Calculated properties

Crystal & Symmetry & Functional & Result \\
\hline
NiAs-type platinum monobismuthide & - & MACE-MPA-0 (machine-learned potential) & volume of the conventional unit cell 94.50 Å³; number of atoms in the cell 4 \\
face-centered cubic gold & - & revPBE & volume of the conventional unit cell 74.90 Å³; number of atoms in the cell 4 \\
monoclinic VAg2PO6 & C2/m, No. 12 & DFT (r2SCAN) & volume of the conventional unit cell (Z = 4) 486.7 Å³ \\
tetragonal Ga2Co2Y & I4/mmm, No. 139 & DFT-PBEsol & volume of the conventional unit cell 155.7 Å³; number of atoms in the cell 10; volume per atom 15.57 Å³ \\
fcc calcium & - & B3LYP & volume of the conventional unit cell (4 atoms) 173.7 Å³ \\
orthorhombic PtPdMo & Cmmm, No. 65 & DFT (r2SCAN) & volume of the conventional unit cell (Z = 4) 180.8 Å³ \\
chalcopyrite silver aluminum sulfide & - & DFT (r2SCAN) & volume of the conventional unit cell 339.8 Å³; number of formula units Z 4; volume per atom 21.24 Å³ \\
monoclinic SnThCs2S4 & P2/m, No. 10 & PET-MAD-S 1.6 (machine-learned potential) & volume of the conventional unit cell (8 atoms) 252.9 Å³ \\
normal spinel Mg2SnO4 & Fd-3m & DFT (r2SCAN) & volume of the conventional unit cell (56 atoms) 628.7 Å³ \\
2H-tungsten ditelluride & P6_3/mmc, No. 194 & r²SCAN+rVV10 & volume of the conventional unit cell (Z = 2) 154.2 Å³ \\
HfRu2Ge & Fm-3m & optB88-vdW & volume of the conventional unit cell (Z = 4) 245.8 Å³ \\
LaAgGa5 & P4/mmm & DFT (r2SCAN) & volume of the conventional unit cell 145.3 Å³; number of atoms in the cell 7; volume per atom 20.76 Å³ \\
triclinic Mn2CuSr4O9 & P1, No. 1 & r²SCAN+U+rVV10 & volume of the conventional unit cell 616.3 Å³; number of formula units Z 3 \\
tetragonal Fe2PrC2 & I4/mmm, No. 139 & DFT-PBEsol & volume of the conventional unit cell 112.9 Å³; number of formula units Z 2 \\
rhombohedral Cs6OBrCl3 & R-3c, No. 167 & SevenNet-0 (machine-learned potential) & volume of the conventional unit cell (hexagonal axes) 2789 Å³; number of formula units Z 6; volume per atom 42.25 Å³ \\
rhombohedral Ge7S2Se2Te3 & R-3m, No. 166 & DFT-PBEsol & volume of the conventional unit cell (hexagonal axes) 944.7 Å³; number of formula units Z 3 \\